Calculated properties

- In3CuCl4 in I-42m: PET-OMat-S (machine-learned potential) unit cell volume 583.3 Å³, number of formula units Z 2, volume per atom 36.46 Å³
- La1 Pt2 Si1 in R-3m: PBEsol unit cell volume (hexagonal axes, 12 atoms) 237.9 Å³, volume per atom 19.82 Å³
- W2TiTe6 in P-6m2: r2SCAN+rVV10 volume of the unit cell 245.7 Å³, number of formula units Z 1
- Ge5 Y3 in P-62c: r2SCAN cell volume V 344.3 Å³, number of atoms in the cell 16
- Mg1 S2 Se2 Zn3 in Pmm2: PBEsol volume of the conventional unit cell (8 atoms) 172.7 Å³
- Au1 Ba1 S3 Sc1 in P2_1/m: PBEsol unit cell volume 266.6 Å³, number of atoms in the cell 12, volume per atom 22.22 Å³
- As3 Ga1 In3 P1 in Cm: r2SCAN unit cell volume (16 atoms) 420.8 Å³
- Ba1 I3 Na1 in R-3: r2SCAN+rVV10 conventional cell volume (hexagonal axes, 30 atoms) 1351 Å³
- Ta3 Zn1 in Pm-3n: HSE06 unit cell volume 137.0 Å³, number of atoms in the cell 8, volume per atom 17.13 Å³
- Hf1 K2 Li2 S4 in C2/m: HSE06 unit cell volume (18 atoms) 385.9 Å³, volume per atom 21.44 Å³
- Co1 Ir1 P2 Ti2 in Pmc2_1: r2SCAN cell volume V (12 atoms) 155.3 Å³
- Ta1 Ti1 in Pm-3m: PET-OMat-S (machine-learned potential) unit cell volume (2 atoms) 35.06 Å³
- N6 Ta3 Ti1 Zr2 in R32: r2SCAN unit cell volume (hexagonal axes) 391.2 Å³, number of atoms in the cell 36, volume per atom 10.87 Å³
- Ga1 In3 S2 Se2 in R3m: PET-OMat-S+D3(BJ) (machine-learned potential) volume of the conventional unit cell (hexagonal axes) 635.5 Å³, number of atoms in the cell 24, volume per atom 26.48 Å³
- Hf4 Rh5 Sc1 in P4/mmm: r2SCAN volume of the unit cell (Z = 1) 171.5 Å³
- Al1 Ta2 in I4_1/amd: r2SCAN cell volume 410.9 Å³, number of atoms in the cell 24, volume per atom 17.12 Å³
- Al7 As3 P3 Sb1 in R3m: PET-MAD-S 1.6 (machine-learned potential) conventional cell volume (hexagonal axes) 953.8 Å³, number of formula units Z 3
- GaSn in P-6m2: r2SCAN unit cell volume (Z = 3) 138.6 Å³, volume per atom 23.10 Å³
- Ag1 Cu3 Hg2 S8 Si2 in P1: PBEsol unit cell volume (Z = 1) 311.6 Å³
- Co7 Ga3 in C2/m: PBEsol unit-cell volume 222.2 Å³, number of atoms in the cell 20
- Be1 K1 Li1 O2 in C2/c: r2SCAN unit cell volume 202.8 Å³, number of atoms in the cell 20, volume per atom 10.14 Å³
- Nb6Cu3Ag in Amm2: PBEsol volume of the unit cell (Z = 2) 315.9 Å³
- SrCa3Pt in Pm-3m: PET-OMAD-S (machine-learned potential) cell volume V (Z = 1) 179.5 Å³, volume per atom 35.90 Å³
- Ge2 Pd1 Ru1 Sr1 in I-4m2: HISS unit cell volume (Z = 2) 190.1 Å³, volume per atom 19.01 Å³
- La4CuP4O in C2/m: r2SCAN+rVV10 unit-cell volume 934.8 Å³, number of formula units Z 4
- cadmium metagermanate ilmenite in R-3: HSE06 unit-cell volume (hexagonal axes, Z = 6) 339.3 Å³
- CuFe2IO6 in R3: HSE06 conventional cell volume (hexagonal axes) 351.7 Å³, number of atoms in the cell 30, volume per atom 11.72 Å³
- K2Ce(PO4)2 in I41/amd: PBE volume of the unit cell (52 atoms) 859.6 Å³
- MnRhCoAl in F-43m: r2SCAN+rVV10 unit cell volume 199.8 Å³, number of formula units Z 4
- AlB2-type scandium diboride in P6/mmm: PBE volume of the unit cell (Z = 1) 30.12 Å³, volume per atom 10.04 Å³
- Ag2 As1 Au1 S4 in I-4: r2SCAN unit cell volume (16 atoms) 360.5 Å³
- YAG (Y3Al5O12) in Ia-3d: SCAN cell volume V 1723 Å³, number of atoms in the cell 160